Computed values

When Cs2AuPO4 (space group C2/m) is calculated with DFT (r2SCAN), the cell volume V is 805.4 Å³ and the number of formula units Z is 4.
We ran SCAN+rVV10 on C13H16Ru (space group P-1) (remark: doubtful: the cell isn't fully relaxed) and found that its cell volume V (60 atoms) is 484.5 Å³.
We ran DFT (r2SCAN) on La2WReN6 (space group R-3) and found that its cell volume V (hexagonal axes) is 374.4 Å³ and its number of atoms in the cell is 30.
When TaAs (space group I41md) is calculated with DFT (r2SCAN), the cell volume V (Z = 4) is 138.7 Å³ and the volume per atom is 17.34 Å³.
We ran hybrid DFT (HSE06) on Fe3(PO4)2 (space group P21/c) and found that its cell volume V (Z = 2) is 339.6 Å³.
When beta-CuAlO2 is calculated with MACE-MPA-0 (machine-learned potential), the cell volume V is 182.2 Å³, the number of formula units Z is 4 and the volume per atom is 11.39 Å³.
When NbO2 (space group Pa-3) is calculated with SOGGA11, the cell volume V is 127.0 Å³ and the number of atoms in the cell is 12.
We ran DFT-PBEsol on ScRhCoCd (space group Imm2) and found that its cell volume V (Z = 2) is 121.6 Å³.